## SrTa3Au (P4/nmm)
DFT-r2SCAN results
volumetric mass density: 11.99 g/cc
ΔE vs. competing phases: 322 meV per atom
cohesive energy per atom: 5.83 eV/atom
Fermi-level density of states: 0.99 per eV per atom

## trigonal Ta12C11As2 (No. 164)
DFT-r2SCAN results
volumetric mass density: 12.99 g/cc
ΔE vs. competing phases: 42 meV per atom
cohesive energy per atom: 8.03 eV/atom
Fermi-level density of states: 0.38 per eV per atom

## orthorhombic AgNi3Al4 (No. 65)
DFT-r2SCAN results
volumetric mass density: 6.363 g/cc
mean nearest-neighbour distance: 2.525 angstrom
a: 6.083 angstrom
b-axis length: 11.86 angstrom
length of lattice vector c: 2.834 angstrom
average distance from the Ag site to its 14 nearest neighbors: 2.791 angstrom

## cubic Mg4Ti4FeRu3Ni4 (No. 215)
DFT-r2SCAN results
volumetric mass density: 6.714 g/cc
mean nearest-neighbour distance: 2.593 angstrom
a: 6.021 angstrom
average distance from the Ti site to its 14 nearest neighbors: 2.780 angstrom

## TaVRu2 (Fm-3m)
DFT-r2SCAN results
volumetric mass density: 12.16 g/cc
ΔE vs. competing phases: 45 meV per atom
cohesive energy per atom: 6.65 eV/atom
Fermi-level density of states: 0.22 per eV per atom

## amorphous Cu75Ni13Zr12
DFT-r2SCAN results
remark: a learned potential made the glass
gravimetric density: 8.586 g/cc
ΔE_form: -0.030 eV/atom

## BaBiCuF7 (Pna21)
DFT-r2SCAN results
volumetric mass density: 6.31 g/cc
ΔE vs. competing phases: 26 meV per atom
cohesive energy per atom: 4.29 eV/atom

## monoclinic Ti2Rh2ZnGa (No. 12)
DFT-r2SCAN results
volumetric mass density: 8.070 g/cc
mean nearest-neighbour distance: 2.593 angstrom
a: 8.378 angstrom
b-axis length: 4.213 angstrom
length of lattice vector c: 5.091 angstrom
conventional unit-cell parameter β: 90.24 deg

## tetragonal Zr2Sn (No. 140)
DFT-r2SCAN results
volumetric mass density: 7.28 g/cc
ΔE vs. competing phases: 61 meV per atom
cohesive energy per atom: 5.38 eV/atom
Fermi-level density of states: 0.43 per eV per atom

## hexagonal Fr2ZnCdAs2 (No. 187), (2+2) SL
DFT-r2SCAN results
volumetric mass density: 6.244 g/cc
mean nearest-neighbour distance: 3.021 angstrom
a: 4.441 angstrom
length of lattice vector c: 24.09 angstrom
average distance between Zn and its 3 nearest neighbours: 2.564 angstrom
average distance between Cd and its 3 nearest neighbours: 2.564 angstrom

## tetragonal CoRu2Sb (No. 123)
DFT-PBEsol results
remark: not the ground state
volumetric mass density: 11.21 g/cc
mean nearest-neighbour distance: 2.641 angstrom
a: 4.269 angstrom
length of lattice vector c: 3.111 angstrom
average distance between Co and its 8 nearest neighbours: 2.641 angstrom

## tetragonal Cu6NbO8 (No. 97)
DFT-r2SCAN results
volumetric mass density: 5.25 g/cc

## Nd2Be2GeO7 (P-421m)
DFT-r2SCAN results
volumetric mass density: 5.78 g/cc
ΔE vs. competing phases: -35 meV per atom

## orthorhombic MgAg2 (No. 71), spin-unpolarized
DFT-r2SCAN results
volumetric mass density: 7.51 g/cc
cohesive energy per atom: 2.63 eV/atom
Fermi-level density of states: 0.285 per eV per atom

## Co3RhNi2 (P3m1)
DFT-PBEsol results
volumetric mass density: 9.895 g/cc
mean nearest-neighbour distance: 2.446 angstrom
a: 2.518 angstrom
length of lattice vector c: 12.14 angstrom
average distance from the Rh site to its 12 nearest neighbors: 2.552 angstrom

## tetragonal LaTa2NbN6 (No. 139)
DFT-r2SCAN results
volumetric mass density: 9.00 g/cc
ΔE vs. competing phases: 157 meV per atom
cohesive energy per atom: 6.69 eV/atom
Fermi-level density of states: 0.08 per eV per atom